Calculated properties

* orthorhombic Al3NPAs (space group No. 44): PET-OMAD-S (machine-learned potential) Debye temperature (elastic) 489.9 K
* LaMgPt4Al2 (space group R-3m): r2SCAN average QTAIM atomic volume of La 21.4 Å^3, average QTAIM atomic volume of Mg 4.6 Å^3, average QTAIM atomic volume of Pt 26.1 Å^3, average QTAIM atomic volume of Al 6.3 Å^3
* tetragonal InAlTe2 (space group No. 140): r2SCAN formation energy from the elements -0.47 eV per atom
* triclinic Ge3Si13 (space group No. 1): r2SCAN (remark: signs depend on the cell's orientation) nonlinear optical coefficient d33 -0.78 pm/V, nonlinear optical coefficient d23 -0.42 pm/V, nonlinear optical coefficient d12 0.28 pm/V, nonlinear optical coefficient d22 -0.25 pm/V, nonlinear optical coefficient d16 0.15 pm/V, nonlinear optical coefficient d13 0.10 pm/V
* cubic Ce3CrN (space group No. 221), in the Ce3AlN lattice: PBEsol lowest Γ-point phonon frequency excluding acoustic modes (imaginary reported as negative) 57.69 cm^-1
* tetragonal thorium oxysulfide (space group No. 129), mobile electrons: HSE06 + spin-orbit coupling thermopower at 900 K for a doping level of 1e+18 cm⁻³ -537 uV/K, thermopower at 900 K for a doping level of 1e+19 cm⁻³ -341 uV/K, thermopower at 900 K for a doping level of 1e+20 cm⁻³ -158 uV/K
* orthorhombic ZrPt2 (space group No. 62): r2SCAN DOS at the Fermi level (SOC included) 0.24 per eV per atom, cohesive energy with SOC 6.36 eV per atom
* rock-salt zirconium nitride (space group No. 225): vdW-DF3-opt2 Poisson's ratio from the Hill-averaged bulk and shear moduli 0.254, polycrystalline longitudinal sound velocity 7.988 km s⁻¹, polycrystalline transverse sound velocity 4.588 km s⁻¹, Debye temperature (elastic) 663.1 K [experiment: Poisson's ratio = 0.25, Debye temperature = 515 K (calorimetric)]